Task: estimate the SevenNet-l3i5 (machine-learned potential) result for La3Cu4Si4 (I-43m).
Answer: volume of the conventional unit cell (Z = 2) 421.9 Å³

Task: estimate the r2SCAN result for Ir3RuCu2 (P4mm).
Answer: volume of the conventional unit cell 79.82 Å³ and number of formula units Z 1

Task: estimate the rev-vdW-DF2 result for SbS (P-3m1).
Answer: volume of the conventional unit cell (12 atoms) 306.6 Å³ and volume per atom 25.55 Å³

Task: estimate the r2SCAN result for Pd3PtCu (P21/m).
Answer: volume of the conventional unit cell (Z = 2) 144.6 Å³

Q: What does r2SCAN give for Ag2AlBS4 (I-4)?
A: The volume of the conventional unit cell (16 atoms) is 298.2 Å³ and the volume per atom is 18.64 Å³.

Q: What does Stillinger-Weber (force field) give for HgTe (P42/mnm)?
A: The volume of the conventional unit cell (Z = 4) is 290.8 Å³.

Task: estimate the PBEsol result for vacancy-ordered double perovskite Rb2SnCl6 (Fm-3m).
Answer: volume of the conventional unit cell 1027 Å³ and number of formula units Z 4

Task: estimate the r2SCAN result for Mn3C (P6322).
Answer: volume of the conventional unit cell 93.92 Å³ and number of atoms in the cell 8

Task: estimate the PET-OMat-S (machine-learned potential) result for beta-Co2As2O7 (C2/m).
Answer: volume of the conventional unit cell 271.0 Å³, number of atoms in the cell 22 and volume per atom 12.32 Å³

Q: What does r2SCAN give for PdPt3Sn8 (Pm-3m)?
A: The volume of the conventional unit cell is 273.8 Å³ and the number of formula units Z is 1.

Q: What does HSE06 give for Li2MgSiS4 (I-4)?
A: The volume of the conventional unit cell is 323.4 Å³ and the number of atoms in the cell is 16.

Q: What does PBEsol give for Al2SSeTe (Cm)?
A: The volume of the conventional unit cell (10 atoms) is 258.8 Å³.

Q: What does PBEsol give for SrZnBi2 (I4/mmm)?
A: The volume of the conventional unit cell (16 atoms) is 454.1 Å³.

Task: estimate the r2SCAN result for NaCaBi (Pnma).
Answer: volume of the conventional unit cell 367.6 Å³ and number of atoms in the cell 12

Task: estimate the SCAN result for Be2SeS (P-4m2).
Answer: volume of the conventional unit cell 62.77 Å³ and number of formula units Z 1

Task: estimate the HSE06 result for ZrCl4 (P2/c).
Answer: volume of the conventional unit cell (Z = 2) 354.7 Å³ and volume per atom 35.47 Å³